DFT results

According to GGA-PBEsol, CoV (Pm-3m, #221) has a volume of the unit cell of 23.31 Å³ and a number of atoms in the cell of 2.
At the MEAM (force field) level, tetrataenite (NiFe) shows a unit-cell volume (Z = 1) of 23.02 Å³ and a volume per atom of 11.51 Å³.